Computed values

When AlZrHf6 (space group Amm2, #38) is calculated with r2SCAN, the interband contribution to ε2 at 0.5 eV is 86, the interband contribution to ε2 at 0.75 eV is 70, the interband contribution to ε2 at 1 eV is 51, the interband contribution to ε2 at 1.25 eV is 36, the interband contribution to ε2 at 1.5 eV is 29 and the interband contribution to ε2 at 2 eV is 23.
When AlRu2Si (space group P4/mmm, #123) is calculated with r2SCAN, the DOS(EF) is 0.41 per eV per atom.
We ran r2SCAN on a randomly substituted solid solution of ZrxTa1−xC (x = 0.5) (space group Fm-3m, #225) and found that its cell volume per atom is 12.0 Å3/atom.
We ran r2SCAN+rVV10 on SnAlAg2Te4 (space group I-4, #82) and found that its tin site moment is 0.03 μ_B.
We ran MACE-MPA-0 (machine-learned potential) on Al2Pd (space group P-62m, #189) and found that its ΔHf is -0.62 eV atom⁻¹.
When GaAg3Sr (space group I4mm, #107) is calculated with BEEF-vdW, the electronic density of states near the Fermi level (within about 0.4 eV) is 0.447 states/eV per atom.
We ran r2SCAN on a Fe substitutional on Ge (Fe_Ge) in Ba2GeSe4 (space group P21/m, #11) (1 in 4) and found that its lattice parameter a is 7.138 Å, its lattice constant b is 6.981 Å, its cell parameter along the c axis is 9.233 Å, its ⟨dNN⟩ (dopant site, 4-fold coordination) is 2.332 Å and its change in cell volume per atom is -1.291 %.
We ran DD-RSH-CAM on Te vacancy in beta-As2Te3 (space group R-3m) (site 6c at 0 0 0.22) (remark: further charges may be stable) and found that its (2+/0) charge transition level above the VBM is 0.28 eV and its (2+/0) charge transition level below the CBM is 0.08 eV.
When Fe2CuBa3O9 (space group P-3m1, #164) is calculated with r2SCAN+U, the cell volume per atom is 12.4 Å3/atom.
We ran r2SCAN+rVV10 on Ca4SbS2 (space group Cmcm, #63) and found that its electron effective mass is 0.41 m_0.
We ran r2SCAN+rVV10 on Ba4BiTe3 (space group Pm-3m) and found that its ΔHf is -1.77 eV atom⁻¹.
When Cd0.125Mg0.875S0.625Se0.375/In0.625Al0.375As0.5625P0.4375 on InP(110) is calculated with HSE06+SOC (remark: this method failed a lab check: barrier for electrons), the band offset CBM(In0.625Al0.375As0.5625P0.4375) − CBM(Cd0.125Mg0.875S0.625Se0.375) is -0.263 eV.
When SnPd12La4 (space group Im-3m, #229) is calculated with r2SCAN, the reflectance dip wavelength is 740 nm and the reflectance at the dip minimum is 44 %.
When HfNbTi2N2 (space group Pm) is calculated with PET-MAD-S 1.6 (machine-learned potential), the lowest zone-center optical phonon frequency (negative if imaginary) is 115.9 cm⁻¹.
We ran r2SCAN on SrCa3Hf4O12 (space group Pm) and found that its n-type DOS effective mass is 0.92 m_0, its conduction band effective density of states Nc at 300 K is 2.2e+19 cm⁻³, its energy separation to the next conduction band is 0.10 eV, its effective mass of a hole (m*h) is 2.7 m_0, its effective hole mass for density of states calculations is 3.8 m_0 and its 300 K effective density of valence-band states NV is 1.9e+20 cm⁻³.
When LaPr3Al4O12 (space group R32) is calculated with r2SCAN, the B0 is 205 GPa.